DFT results

CaHfRh2 (P4/mmm); r2SCAN; unsigned quadrupole coupling constant (QCC) of Hf: 166 MHz; highest NQR transition frequency for Hf: 35.6 MHz; principal EFG component V_zz at the Rh site: 0.58 ×10²¹ V/m²; asymmetry parameter η of the Rh EFG tensor: 0.00
Al2BiS4 (P4/nnc), F(S) defect; r2SCAN with HSE06 band edges; 0–0 transition energy for hole capture starting from charge state 0: 2.33 eV; relaxation energy for hole capture in charge state 0: 0.92 eV; mean phonon energy ħω for hole capture at q = 0: 25 meV; lower-bound Huang-Rhys factor for capture of a hole by the defect with charge 0: 37.1; classical hole capture barrier (q = 0): 0.54 eV; emission maximum assuming radiative hole capture by a center of charge 0: 1.41 eV
Nd2O2Se (0001) (P-3m1)/LaOF (101) (P4/nmm); r2SCAN+rVV10 with HSE06 band edges (remark: 4f levels left out); valence band step from the substrate to the film: 1.80 eV; conduction band step from the substrate to the film: -1.62 eV
Ba2NF (01-12) (R-3m)/BeO (10-10) (P63mc) stack; r2SCAN+rVV10; interfacial work of separation: 0.29 J/m²; d_min (film–substrate): 3.09 Å; interface dipole barrier: 0.15 eV